Calculated properties

At the r2SCAN with independent particles and HSE06's gap level, orthorhombic indium molybdate shows a νd of 29.7, a variation of the optical absorption onset with polarisation of 0.03 eV, an independent-particle electronic dielectric constant of 3.29, a photovoltaic efficiency limit for an absorber thickness of 500 nm of 0.0 % and a linear absorption coefficient at a wavelength of 589 nm of 0.00 per μm.